DFT results

r²SCAN+U shifted to the HSE06 gap run on CoF2 (Pnma) finished: direct optical absorption onset E_onset at 1 μm⁻¹ = 5.42 eV, calculated absorption threshold measured from the band-gap energy = 0.30 eV, direct optical absorption onset E_onset at 10 μm⁻¹ = 7.03 eV, direct-transition absorption coefficient α(589 nm) = 0.00 per μm, photovoltaic efficiency limit of a 0.5 μm film from direct optical transitions = 0.0 %
r²SCAN+U shifted to the HSE06 gap run on CoCs2O3 (Cmce, No. 64) finished: direct optical absorption onset E_onset at 1 μm⁻¹ = 3.09 eV, calculated absorption threshold measured from the band-gap energy = 0.05 eV, direct optical absorption onset E_onset at 10 μm⁻¹ = 3.10 eV, direct-transition absorption coefficient α(589 nm) = 0.00 per μm, photovoltaic efficiency limit of a 0.5 μm film from direct optical transitions = 3.5 %
r²SCAN shifted to the HSE06 gap run on AlBaF2LiMg2O10Si3 (P1, No. 1) finished: direct optical absorption onset E_onset at 1 μm⁻¹ = 7.21 eV, calculated absorption threshold measured from the band-gap energy = 0.88 eV, direct optical absorption onset E_onset at 10 μm⁻¹ = 8.29 eV, direct-transition absorption coefficient α(589 nm) = 0.00 per μm, photovoltaic efficiency limit of a 0.5 μm film from direct optical transitions = 0.0 %
r²SCAN+rVV10 shifted to the HSE06 gap run on C6H34B20N2O2 (P-1, No. 2) finished: direct optical absorption onset E_onset at 1 μm⁻¹ = 4.07 eV, calculated absorption threshold measured from the band-gap energy = 0.17 eV, direct optical absorption onset E_onset at 10 μm⁻¹ = 4.35 eV, direct-transition absorption coefficient α(589 nm) = 0.00 per μm, photovoltaic efficiency limit of a 0.5 μm film from direct optical transitions = 0.0 %
r²SCAN shifted to the HSE06 gap+SOC run on Cl6ThTl2 (P2_1/c, No. 14) finished: direct optical absorption onset E_onset at 1 μm⁻¹ = 5.11 eV, calculated absorption threshold measured from the band-gap energy = 0.10 eV, direct optical absorption onset E_onset at 10 μm⁻¹ = 5.23 eV, direct-transition absorption coefficient α(589 nm) = 0.00 per μm, photovoltaic efficiency limit of a 0.5 μm film from direct optical transitions = 0.0 %
r²SCAN shifted to the HSE06 gap run on Na5UO2(HSO4)(SO4)3·H2O (P-1, No. 2) finished: direct optical absorption onset E_onset at 1 μm⁻¹ = 4.13 eV, calculated absorption threshold measured from the band-gap energy = 0.21 eV, direct optical absorption onset E_onset at 10 μm⁻¹ = 4.43 eV, direct-transition absorption coefficient α(589 nm) = 0.00 per μm, photovoltaic efficiency limit of a 0.5 μm film from direct optical transitions = 0.0 %
r²SCAN shifted to the HSE06 gap run on CuO3Ti (P-1, No. 2) finished: direct optical absorption onset E_onset at 1 μm⁻¹ = 3.71 eV, calculated absorption threshold measured from the band-gap energy = 0.32 eV, direct optical absorption onset E_onset at 10 μm⁻¹ = 3.87 eV, direct-transition absorption coefficient α(589 nm) = 0.00 per μm, photovoltaic efficiency limit of a 0.5 μm film from direct optical transitions = 0.5 %
r²SCAN+rVV10 shifted to the HSE06 gap run on Br5Cs2Ga (I4mm, No. 107) finished: direct optical absorption onset E_onset at 1 μm⁻¹ = 3.87 eV, calculated absorption threshold measured from the band-gap energy = 0.37 eV, direct optical absorption onset E_onset at 10 μm⁻¹ = 4.54 eV, direct-transition absorption coefficient α(589 nm) = 0.00 per μm, photovoltaic efficiency limit of a 0.5 μm film from direct optical transitions = 0.1 %
r²SCAN shifted to the HSE06 gap run on BrCdO4Tc (C2/m, No. 12) finished: direct optical absorption onset E_onset at 1 μm⁻¹ = 3.15 eV, calculated absorption threshold measured from the band-gap energy = 0.31 eV, direct-transition absorption coefficient α(589 nm) = 0.00 per μm, photovoltaic efficiency limit of a 0.5 μm film from direct optical transitions = 3.7 %
r²SCAN shifted to the HSE06 gap run on Na3BeAlSi2O8 (P21212) finished: direct optical absorption onset E_onset at 1 μm⁻¹ = 7.20 eV, calculated absorption threshold measured from the band-gap energy = 0.98 eV, direct optical absorption onset E_onset at 10 μm⁻¹ = 7.83 eV, direct-transition absorption coefficient α(589 nm) = 0.00 per μm, photovoltaic efficiency limit of a 0.5 μm film from direct optical transitions = 0.0 %
r²SCAN shifted to the HSE06 gap run on CaO6TeTi (P312, No. 149) finished: direct optical absorption onset E_onset at 1 μm⁻¹ = 4.68 eV, calculated absorption threshold measured from the band-gap energy = 0.38 eV, direct optical absorption onset E_onset at 10 μm⁻¹ = 5.14 eV, direct-transition absorption coefficient α(589 nm) = 0.00 per μm, photovoltaic efficiency limit of a 0.5 μm film from direct optical transitions = 0.0 %
r²SCAN+U shifted to the HSE06 gap run on Fe2O9Te3 (Pnma, No. 62) finished: direct optical absorption onset E_onset at 1 μm⁻¹ = 3.38 eV, calculated absorption threshold measured from the band-gap energy = 0.23 eV, direct optical absorption onset E_onset at 10 μm⁻¹ = 3.81 eV, direct-transition absorption coefficient α(589 nm) = 0.00 per μm, photovoltaic efficiency limit of a 0.5 μm film from direct optical transitions = 1.7 %
r²SCAN shifted to the HSE06 gap+SOC run on At2FrRb (R-3m, No. 166) finished: direct optical absorption onset E_onset at 1 μm⁻¹ = 3.02 eV, calculated absorption threshold measured from the band-gap energy = 0.02 eV, direct optical absorption onset E_onset at 10 μm⁻¹ = 4.13 eV, direct-transition absorption coefficient α(589 nm) = 0.00 per μm, photovoltaic efficiency limit of a 0.5 μm film from direct optical transitions = 4.2 %
r²SCAN+rVV10 shifted to the HSE06 gap run on C21H36O8 (P1) finished: direct optical absorption onset E_onset at 1 μm⁻¹ = 6.61 eV, calculated absorption threshold measured from the band-gap energy = 0.25 eV, direct optical absorption onset E_onset at 10 μm⁻¹ = 7.54 eV, direct-transition absorption coefficient α(589 nm) = 0.00 per μm, photovoltaic efficiency limit of a 0.5 μm film from direct optical transitions = 0.0 %
r²SCAN shifted to the HSE06 gap run on Na2O4S-III finished: direct optical absorption onset E_onset at 1 μm⁻¹ = 8.56 eV, calculated absorption threshold measured from the band-gap energy = 1.46 eV, direct optical absorption onset E_onset at 10 μm⁻¹ = 9.31 eV, direct-transition absorption coefficient α(589 nm) = 0.00 per μm, photovoltaic efficiency limit of a 0.5 μm film from direct optical transitions = 0.0 %
r²SCAN+rVV10 shifted to the HSE06 gap run on Cs2PbBrCl3 (I4mm) finished: direct optical absorption onset E_onset at 1 μm⁻¹ = 3.27 eV, calculated absorption threshold measured from the band-gap energy = 0.00 eV, direct optical absorption onset E_onset at 10 μm⁻¹ = 4.20 eV, direct-transition absorption coefficient α(589 nm) = 0.00 per μm, photovoltaic efficiency limit of a 0.5 μm film from direct optical transitions = 2.4 %